Computed values

r²SCAN run on Nd3NS3 (space group Pnma) finished: elastic modulus c44 = 42.6 GPa, elastic modulus c55 = 34.4 GPa, elastic modulus c66 = 27.3 GPa
r²SCAN run on TiTaIn2 (space group P4/mmm) finished: elastic modulus c11 = 242 GPa, elastic modulus c12 = 36.3 GPa, elastic modulus c13 = 83.6 GPa, elastic modulus c33 = 168 GPa, elastic modulus c44 = 82.2 GPa, elastic modulus c66 = 26.9 GPa
r2SCAN+rVV10 run on Ca2PdSi (space group R3m, rhombohedral) finished: elastic modulus c11 = 81.6 GPa, elastic modulus c12 = 28.0 GPa, elastic modulus c13 = 13.2 GPa, elastic modulus c33 = 33.1 GPa, elastic modulus c44 = 6.0 GPa, elastic modulus c14 = 2.5 GPa
r²SCAN run on moganite-type aluminum phosphate finished: elastic modulus c11 = 85.1 GPa, elastic modulus c12 = 4.7 GPa, elastic modulus c13 = 7.7 GPa, elastic modulus c22 = 54.2 GPa, elastic modulus c23 = -1.3 GPa, elastic modulus c33 = 55.7 GPa
r2SCAN+rVV10 and r2SCAN run on HgZnTe2 (space group Pmn21, orthorhombic) finished: elastic modulus c11 = 74.3 GPa, elastic modulus c12 = 24.9 GPa, elastic modulus c13 = 39.5 GPa, elastic modulus c22 = 79.0 GPa, elastic modulus c23 = 40.1 GPa, elastic modulus c33 = 62.2 GPa
r²SCAN run on Cu3AlSe4 (space group I-42m, tetragonal) finished: elastic modulus c11 = 83.9 GPa, elastic modulus c12 = 69.9 GPa, elastic modulus c13 = 65.4 GPa, elastic modulus c33 = 94.4 GPa, elastic modulus c44 = 28.2 GPa, elastic modulus c66 = 28.6 GPa
r²SCAN run on Cu2MgSiTeSe3 (space group Cm) finished: elastic modulus c11 = 103 GPa, elastic modulus c12 = 34.8 GPa, elastic modulus c13 = 49.1 GPa, elastic modulus c22 = 106 GPa, elastic modulus c23 = 52.0 GPa, elastic modulus c33 = 77.8 GPa
r²SCAN run on KLi3PbO4 (space group P-1) finished: elastic modulus c11 = 139 GPa, elastic modulus c12 = 45.1 GPa, elastic modulus c13 = 43.3 GPa, elastic modulus c22 = 106 GPa, elastic modulus c23 = 43.9 GPa, elastic modulus c33 = 111 GPa